Simulation summary

crystal  space group  method  remark  result
ordered Hf0.5Zr0.5W2  F-43m  TPSS  -  unit-cell volume 440.4 Å³; number of atoms in the cell 24
CaWMnP2  I-4m2  PET-OMat-S (machine-learned potential)  doubtful: it relaxed to a cell whose proportions differ from the given one's by over 8%  unit-cell volume (10 atoms) 175.7 Å³
ordered Sn0.25Si0.25Ge0.5  R3m  DFT-PBEsol  -  unit-cell volume (hexagonal axes) 298.0 Å³; number of atoms in the cell 12; volume per atom 24.83 Å³
Zn3FeSe4  Pmm2  DFT-r2SCAN  -  unit-cell volume 182.0 Å³; number of atoms in the cell 8; volume per atom 22.75 Å³